DFT results

tetragonal Ga₂SbP [No. 115] / r2SCAN / cell volume V: 97.17 Å³ / number of formula units Z: 1 / volume per atom: 24.29 Å³
tetragonal MgHf₂Ti [No. 123] / r2SCAN / volume of the unit cell: 84.16 Å³ / number of atoms in the cell: 4
rhombohedral ordered CdAl₁.₅In₀.₅O₄ [No. 166] / MACE-MPA-0 (machine-learned potential) / unit-cell volume (hexagonal axes): 488.3 Å³ / number of atoms in the cell: 42 / volume per atom: 11.63 Å³
orthorhombic tantalum monocarbide (TaC) [No. 38] / PET-MAD-S 1.6 (machine-learned potential) / conventional cell volume (4 atoms): 46.22 Å³
tetragonal mercury(I) iodide (HgI) [No. 139] / HSE06+D3(BJ) / unit cell volume (8 atoms): 311.0 Å³ / volume per atom: 38.88 Å³
monoclinic K₆F₄BrCl [No. 12] / PBEsol / volume of the unit cell (24 atoms): 581.1 Å³ / volume per atom: 24.21 Å³
Co [Fm-3m] / SevenNet-l3i5 (machine-learned potential) / unit-cell volume (4 atoms): 43.76 Å³
orthorhombic AgSb₃P₁₂ [No. 62] / r2SCAN / unit cell volume (64 atoms): 1553 Å³
monoclinic cobaltic oxide (Co₂O₃) [No. 12] / r2SCAN / conventional cell volume: 192.4 Å³ / number of formula units Z: 4
rhombohedral V₂Te₃ [No. 148] / PBE / cell volume V (hexagonal axes, 30 atoms): 752.0 Å³ / volume per atom: 25.07 Å³
trigonal ordered Si₀.₅Ge₀.₅ [No. 164] / PBE / unit-cell volume: 88.13 Å³ / number of atoms in the cell: 4 / volume per atom: 22.03 Å³
monoclinic BiSb₃Se₄Te₂ [No. 8] / HSE06+D3(BJ) / unit cell volume: 549.0 Å³ / number of formula units Z: 2
trigonal Zn₆S₅Te [No. 156] / Stillinger-Weber (force field) / unit-cell volume: 257.9 Å³ / number of atoms in the cell: 12
cubic lithium iodide (LiI) [No. 225] / r²SCAN+SOC / cell volume: 218.2 Å³ / number of atoms in the cell: 8
orthorhombic LaIrAl [No. 57] / r2SCAN / volume of the conventional unit cell (12 atoms): 258.5 Å³
cubic Zr₄CoIr₃Sb₄ [No. 215] / LDA / unit cell volume (Z = 1): 237.7 Å³ / volume per atom: 19.81 Å³
monoclinic CaOBr [No. 12] / LDA / unit cell volume (12 atoms): 241.4 Å³
cubic K₂TaNbO₆ [No. 225] / SevenNet-l3i5 (machine-learned potential) / unit-cell volume: 528.9 Å³ / number of formula units Z: 4 / volume per atom: 13.22 Å³
monoclinic TiTeF₈ [No. 14] / r²SCAN+rVV10 / unit cell volume (40 atoms): 555.6 Å³
hexagonal Sr₂NiCuSb₂ [No. 187] / PBEsol / volume of the unit cell: 149.4 Å³ / number of atoms in the cell: 6
cubic Ni₂AgSi [No. 225] / PET-OMat-S (machine-learned potential) / conventional cell volume: 201.5 Å³ / number of formula units Z: 4
Cu2CdSnTe4 [I-42m] / r2SCAN / unit cell volume: 483.8 Å³ / number of atoms in the cell: 16
monoclinic Ga₃AlSb₄ [No. 8] / LDA / volume of the conventional unit cell: 446.7 Å³ / number of formula units Z: 2 / volume per atom: 27.92 Å³
rhombohedral Ba₂BiI [No. 166] / PBE / cell volume (hexagonal axes): 575.4 Å³ / number of atoms in the cell: 12 / volume per atom: 47.95 Å³